* cubic perovskite LaInO<sub>3</sub>: PBEsol+D3 volume of the unit cell (Z = 1) 69.14 Å³